Calculated properties

## a-Sb–Te–Se–S (38 at.% Sb, 24 at.% Te, 14 at.% Se and 24 at.% S)
r²SCAN+rVV10 results
remark: a learned potential made the glass; this method failed its lab check; its conductivities tend to be low
κ_AF at 300 K: 0.173 W/m·K
thermal diffusivity at 300 K: 0.136 mm²/s